orthorhombic NaO2Cl [Cmcm]; r2SCAN (remark: doubtful: two programs disagree under PBEsol); minimum optical phonon frequency ω_min at the Γ point (imaginary modes negative): -77.74 cm^-1
orthorhombic Hf2TaNbGe2 [Immm]; PET-OMAD-S (machine-learned potential); minimum optical phonon frequency ω_min at the Γ point (imaginary modes negative): 83.02 cm^-1